Compound; Space group; Method; Result
TiMoCN; P-3m1; PBEsol; volume of the conventional unit cell (Z = 2) 79.61 Å³
GeSiO4; Pc; SevenNet-0 (machine-learned potential); "volume of the conventional unit cell 193.2 Å³; number of formula units Z 2; volume per atom 16.10 Å³"
SrSnO3; R-3; HSE06; volume of the conventional unit cell (hexagonal axes, Z = 6) 441.7 Å³
Al3InGe4O14; R-3m; TM; volume of the conventional unit cell (hexagonal axes, 66 atoms) 636.1 Å³
PbGe; F-43m; PBE; volume of the conventional unit cell (Z = 4) 265.7 Å³
Sr2Ir2O5; P4/mmm; PBEsol; volume of the conventional unit cell (9 atoms) 121.0 Å³
SnNb4Ge5; R3m; r2SCAN; "volume of the conventional unit cell (hexagonal axes) 580.7 Å³; number of formula units Z 3"
TiTaCu2; P-6m2; r2SCAN; "volume of the conventional unit cell 59.13 Å³; number of atoms in the cell 4"
Rb2AsF5; Cmcm; r2SCAN; "volume of the conventional unit cell 562.2 Å³; number of formula units Z 4; volume per atom 17.57 Å³"
GeBi2Te4; R-3m; rVV10; "volume of the conventional unit cell (hexagonal axes) 712.3 Å³; number of atoms in the cell 21; volume per atom 33.92 Å³"
Rh3PdSn2; Cmmm; r2SCAN; "volume of the conventional unit cell 190.2 Å³; number of formula units Z 2"
SiC (silicon carbide); I-4m2; Tersoff (force field); "volume of the conventional unit cell (Z = 10) 213.7 Å³; volume per atom 10.68 Å³"